DFT-PBE predicts that tetragonal W2MnC2 (P4/mbm, no. 127) has a conventional cell volume of 103.7 Å³ and a number of formula units Z of 2.
SevenNet-0 (machine-learned potential) predicts that orthorhombic Ti3AlN (Cmcm, no. 63) has a conventional cell volume (20 atoms) of 283.8 Å³ and a volume per atom of 14.19 Å³.
DFT (LDA) predicts that tetragonal HfNi2Cu (I4/mmm, no. 139) has a conventional cell volume (Z = 2) of 99.55 Å³.
PET-MAD-S 1.6 (machine-learned potential) gives orthorhombic CaSi6N8 (Imm2, no. 44) a conventional cell volume (30 atoms) of 350.2 Å³.
r2SCAN+D4 gives tetragonal HgAs2 (I4122, no. 98) a conventional cell volume of 305.9 Å³, a number of atoms in the cell of 12 and a volume per atom of 25.49 Å³.
GFN1-xTB (tight binding) predicts that trigonal InAl5As3P3 (P3m1, no. 156) has a conventional cell volume of 268.2 Å³, a number of atoms in the cell of 12 and a volume per atom of 22.35 Å³.
DFT-PBEsol predicts that tetragonal CaAuAl (P4/nmm, no. 129) has a conventional cell volume (Z = 2) of 130.1 Å³.
DFT-r2SCAN predicts that tetragonal ReAlSi (P4/nmm, no. 129) has a conventional cell volume (6 atoms) of 81.00 Å³.